Simulation summary

monoclinic LiAlP₂S₆ in C2/c, no. 15 was studied in r2SCAN+rVV10, where its hull distance equals 7 meV atom⁻¹, its cohesive energy equals 3.86 eV per atom and its ρ_calc equals 2.34 g/cc.
Within r2SCAN+D3(BJ)-ATM, orthorhombic Cs₂PdO₂ in Cmc2₁, no. 36 is found to have an enthalpy of formation of -1.07 eV per atom.
cubic RuCuAl₂ in Fm3̄m, no. 225 was studied in PBEsol, where its lowest zone-center optical phonon frequency (negative if imaginary) equals 155.8 cm⁻¹, its total EPC strength λ equals 0.347 and its electron MFP at 300 K equals 9.573 nm.
Within r2SCAN, tetragonal Pd₅Au₂Bi in I4/mmm, no. 139 is found to have an elastic stiffness constant C11 of 191 GPa, an elastic stiffness constant C12 of 128 GPa, an elastic stiffness constant C13 of 144 GPa, an elastic stiffness constant C33 of 182 GPa, an elastic stiffness constant C44 of 54.9 GPa and an elastic stiffness constant C66 of 30.0 GPa.
Within r2SCAN, tetragonal LaPtIn₃ in I4mm, no. 107 is found to have a wavelength at the reflectance minimum of 450 nm and a reflectivity at the dip of 50 %.
tetragonal Mg₂YCo₂ in I4/mmm, no. 139 was studied in PET-OMat-S (machine-learned potential), where its lowest zone-center optical phonon frequency (negative if imaginary) equals 113.5 cm⁻¹.
monoclinic Sr₂Au₂HfSe₅ in C2/m, no. 12 was studied in PBEsol, where its lowest zone-center optical phonon frequency (negative if imaginary) equals -47.11 cm⁻¹.
orthorhombic Ga₇AsN₈ in Cmc2₁, no. 36 (carriers: electrons) was studied in HSE06, where its effective mass m* of electrons along the axis of smallest mass from the HSE06 hybrid functional equals 0.26 m0, its assured DOS mass md* for electrons from HSE06 equals 1.56 m0, its electron Fermi-surface complexity factor calculated with the HSE06 hybrid functional equals 3.7, its assured Fermi surface complexity factor for electrons from HSE06 equals 3.7, its smallest HSE06 direct gap between the first and second conduction bands near the band edge equals 0.30 eV and its HSE06 minimum same-k energy spacing from the lowest conduction band to the next near the conduction band minimum (up to 5 eV) equals 0.30 eV.
orthorhombic RbKNaF₄ in Cmc2₁, no. 36 was studied in r2SCAN, where its magnetic moment per atom equals 0.00 μ_B/atom.
trigonal KNa₅Bi₂ in P3m1, no. 156 was studied in r2SCAN+rVV10, where its VB1–VB2 splitting equals 0.00 eV.
Ga4AsP3 in P-43m was studied in HSE06 + spin-orbit coupling, where its intrinsic charge-carrier density (ni, 900 K) equals 3.6e+14 cm⁻³.
Within r2SCAN, Sc5ZnIn4 in P4/mmm is found to have an enthalpy of formation of -0.52 eV per atom.